{"compound": "PdAg2", "space_group": "P-3m1", "method": "DFT-r2SCAN", "bulk modulus B [GPa]": 128}
{"compound": "WSm3O6Cl3", "space_group": "P6_3/m, #176", "method": "PBE0", "mass per unit volume [g/cc]": 7.17, "E_hull (compound itself excluded from the hull) [meV atom⁻¹]": -24}
{"compound": "Sr3PdP4", "space_group": "Immm", "method": "DFT-r2SCAN", "P–P nearest-neighbor distance [Å]": 2.24, "Pd–P nearest-neighbor distance [Å]": 2.43, "Sr–P nearest-neighbor distance [Å]": 3.06}
{"compound": "BaSi4O9", "space_group": "P-6c2, #188", "system": "point defect In_Si (6-fold site), site fraction 1/8", "method": "TASK", "reflectance R at λ = 589 nm [%]": 2.816, "real part of the complex refractive index at 589 nm": 1.396, "extinction coefficient κ (λ = 589 nm)": 0.070, "real part of the complex refractive index at 193 nm": 1.630, "extinction coefficient κ (λ = 193 nm)": 0.001}
{"compound": "CoSb2F12", "space_group": "P-1, #2", "method": "r2SCAN+U+rVV10", "stiffness matrix element C45 [GPa]": 0.5, "stiffness matrix element C46 [GPa]": -0.5, "stiffness matrix element C56 [GPa]": -5.4}
{"compound": "Pd7BiP2 (palladium bismuth phosphide)", "space_group": "I4/mmm, #139", "method": "DFT-r2SCAN", "4d-projected local density of states at the Fermi level per eV per palladium atom": 0.37, "6s-projected local density of states at the Fermi level per eV per bismuth atom": 0.12, "6p-projected local density of states at the Fermi level per eV per bismuth atom": 0.51, "3p-projected local density of states at the Fermi level per eV per phosphorus atom": 0.51}
{"compound": "ZnGa2VO6 (zinc gallium vanadium oxide)", "space_group": "C2/c, #15", "system": "(110) surface, top layer O, then O and V", "method": "r2SCAN+U", "out-of-plane displacement of outer oxygen atoms (positive away from the slab centre) [Å]": -0.06}
{"compound": "MoSiGe", "space_group": "P3212", "system": "at 6 GPa", "method": "DFT-PBEsol", "remark": "without LO-TO splitting", "ω_max(Γ) [cm^-1]": 371}
{"compound": "La2Pt2Bi intermetallic", "space_group": "P4/mbm, #127", "method": "r2SCAN+rVV10", "imaginary part of the interband dielectric function at 0.5 eV": 36, "imaginary part of the interband dielectric function at 0.75 eV": 27, "imaginary part of the interband dielectric function at 1 eV": 27, "imaginary part of the interband dielectric function at 1.25 eV": 30, "imaginary part of the interband dielectric function at 1.5 eV": 28, "imaginary part of the interband dielectric function at 2 eV": 15}
{"compound": "C6H4BF3N2Se", "space_group": "P-1, #2", "method": "r2SCAN+rVV10", "stiffness matrix element C44 [GPa]": 6.3, "stiffness matrix element C55 [GPa]": 11.9, "stiffness matrix element C66 [GPa]": 9.7, "stiffness matrix element C14 [GPa]": -0.5, "stiffness matrix element C15 [GPa]": 3.1, "stiffness matrix element C16 [GPa]": 7.0}
{"compound": "EuLi2SiO4", "space_group": "P3_121, #152", "method": "DFT-r2SCAN", "spin splitting between the valence band edges [eV]": 4.78, "opposite-spin CBM relative to the overall CBM [eV]": 0.41}
{"compound": "Nb4Ni2In5 intermetallic", "space_group": "P2/m, #10", "method": "DFT-r2SCAN", "principal component of the electric field gradient at the nickel site [×10²¹ V/m²]": 1.83, "Ni quadrupolar asymmetry parameter η_Q": 0.16, "magnitude of C_Q(Ni) [MHz]": 7.15, "highest nuclear quadrupole resonance frequency of nickel [MHz]": 3.59}